Calculated properties

Task: estimate the r2SCAN result for W2CoB2 (space group Immm).
Answer: vibrational free energy F_vib at T = 50 K 64 meV atom⁻¹, vibrational free energy F_vib at T = 100 K 62 meV atom⁻¹, vibrational free energy F_vib at T = 200 K 53 meV atom⁻¹, vibrational free energy F_vib at T = 298 K 36 meV atom⁻¹, vibrational free energy F_vib at T = 600 K -53 meV atom⁻¹ and vibrational free energy F_vib at T = 1000 K -226 meV atom⁻¹

Q: What does r2SCAN with HSE06 band edges give for interstitial Mg in β-Ga2O3 (space group C2/m) (in the growth that favours it most) (remark: further charges may be stable)?
A: The ΔEf(q = +2) with the Fermi energy at the VBM is -3.35 eV, the ΔEf(q = +1) with the Fermi energy at the VBM is 0.71 eV and the ΔEf(q = 0) with the Fermi energy at the VBM is 4.86 eV.

Q: What does PET-OMat-S (machine-learned potential) give for CdHg4Se2Te3 (space group Imm2, #44) (ε_biax = +1% in the (010) plane)?
A: The lowest optical-branch frequency at the BZ center (negative for an imaginary mode) is 20.85 cm^-1.

Q: What does HSE06 give for CrRbP2O5S2 (space group C2, #5)?
A: The calculated band gap is 3.92 eV.

Task: estimate the HSE06 with spin–orbit coupling result for n-type conduction in lithium tetrafluoroantimonate(III) (space group P213, #198).
Answer: thermopower at 900 K for a doping level of 1e+18 cm⁻³ -816 uV/K, thermopower at 900 K for a doping level of 1e+19 cm⁻³ -618 uV/K, thermopower at 900 K for a doping level of 1e+20 cm⁻³ -419 uV/K and thermopower at 900 K for a doping level of 1e+21 cm⁻³ -216 uV/K

Q: What does r2SCAN give for cupric selenate (space group C2221, #20)?
A: The effective density of states for holes at T = 300 K is 1.4e+20 per cm³, the valence-band separation Ev1 − Ev2 within the VBM spin channel is 0.12 eV and the energy spacing ΔE between the α- and β-spin valence-band tops is 0.19 eV.

Q: What does r2SCAN+rVV10 shifted to the HSE06 gap give for C20H11N3 (space group P-1)?
A: The calculated onset energy in excess of the band gap Eg is 0.08 eV, the absorption threshold for vertical transitions at α = 10 μm⁻¹ is 2.09 eV and the ideal PCE at 0.5 μm absorber thickness (direct transitions only) is 20.9 %.

Task: estimate the r2SCAN with HSE06 band edges result for a V_Te center in CaTe3O8 (space group C2/c, #15) (at (0.22, 0.09, 0.86), Wyckoff 8f, defect E_form minimized over allowed chemical potentials) (remark: further charges may be stable).
Answer: formation energy with the Fermi level at midgap 4.83 eV